Calculations on scandium magnesium manganese carbide (Sc$_{2}$MgMnC) (space group P4/mmm) with DFT (r2SCAN) yield a cell volume (5 atoms) of 85.05 Å³.

Calculations on LuYC$_{2}$Br$_{2}$ (space group Cm) with r²SCAN+rVV10 yield a unit cell volume (12 atoms) of 248.6 Å³ and a volume per atom of 20.72 Å³.

With DFT-PBEsol, we obtain for PtTa4C4Sn (space group P3m1) a unit cell volume (10 atoms) of 155.8 Å³ and a volume per atom of 15.58 Å³.

Calculations on intermetallic NbV$_{2}$Ga$_{4}$ (space group I4/mmm) with DFT (r2SCAN) yield a unit-cell volume of 209.7 Å³ and a number of formula units Z of 2.

Calculations on niobium vanadium nitride (Nb$_{4}$VN$_{5}$) (space group R-3m) with DFT-PBE yield a volume of the conventional unit cell (hexagonal axes) of 312.1 Å³, a number of atoms in the cell of 30 and a volume per atom of 10.40 Å³.

Calculations on zirconium carbide (ZrC) (space group P-6m2) with RPBE yield a unit-cell volume (2 atoms) of 27.70 Å³.

With DFT-PBEsol, we obtain for Ba2CdIn7 (space group P-4m2) a volume of the unit cell (10 atoms) of 287.8 Å³ and a volume per atom of 28.78 Å³.

Calculations on intermetallic Cr$_{5}$W$_{4}$ (space group P-3m1) with DFT (r2SCAN) yield a unit cell volume (9 atoms) of 120.9 Å³.

Calculations on LuOF (space group R-3m) with DFT (r2SCAN) yield a cell volume V (hexagonal axes) of 224.8 Å³, a number of atoms in the cell of 18 and a volume per atom of 12.49 Å³.

With hybrid DFT (HSE06), we obtain for HfZrIr2W2 (space group Imm2) a conventional cell volume of 208.1 Å³, a number of atoms in the cell of 12 and a volume per atom of 17.34 Å³.

Calculations on CrSbSe (space group P2$_{1}$3) with DFT (r2SCAN) yield a unit cell volume (12 atoms) of 262.4 Å³.

With DFT (r2SCAN), we obtain for HgBe$_{4}$Se$_{2}$Te$_{3}$ (space group R3m) a cell volume V (hexagonal axes) of 680.8 Å³, a number of formula units Z of 3 and a volume per atom of 22.69 Å³.

With rev-vdW-DF2, we obtain for 2Ha-TaSe$_{2}$ a unit cell volume of 130.7 Å³ and a number of atoms in the cell of 6.

With PET-OMat-S (machine-learned potential), we obtain for intermetallic Li$_{2}$AuSn (space group F-43m) a unit cell volume (16 atoms) of 279.1 Å³.

Calculations on KLaMnTe3 (space group Cmcm) with r²SCAN+rVV10 yield a unit cell volume of 849.6 Å³ and a number of atoms in the cell of 24.

Calculations on intermetallic Ir$_{3}$Ni$_{7}$ (space group C2/m) with DFT (r2SCAN) yield a volume of the conventional unit cell of 232.8 Å³ and a number of atoms in the cell of 20.

With DFT-PBEsol, we obtain for Cd$_{4}$ZnHgS$_{4}$Se$_{2}$ (space group Cm) a volume of the unit cell of 599.9 Å³ and a number of formula units Z of 2.

With DFT (r2SCAN), we obtain for BaTaO2N (space group Cc) a cell volume of 560.0 Å³ and a number of atoms in the cell of 40.

Calculations on LiICl$_{2}$ (space group P6$_{3}$/mmc) with PET-OMat-S (machine-learned potential) yield a conventional cell volume of 224.3 Å³, a number of atoms in the cell of 8 and a volume per atom of 28.04 Å³.

With DFT (r2SCAN), we obtain for perovskite-type PrRh3B a unit cell volume of 76.55 Å³ and a number of atoms in the cell of 5.

With PBE+U, we obtain for Rb3MnCo2F9 (space group P63/mmc) a cell volume V of 475.5 Å³ and a number of formula units Z of 2.

With DFT (r2SCAN), we obtain for intermetallic Ti$_{9}$Nb$_{4}$Al$_{11}$ (space group Cmmm) a cell volume V (48 atoms) of 790.1 Å³.

Calculations on magnesium nickel thorium nitride (MgNiTh$_{2}$N$_{4}$) (space group Pmm2) with HSE12s yield a unit cell volume of 119.0 Å³ and a number of atoms in the cell of 8.

With DFT-PBEsol, we obtain for nickel germanide (Ni$_{5}$Ge) (space group C2/m) a cell volume of 129.0 Å³ and a number of formula units Z of 2.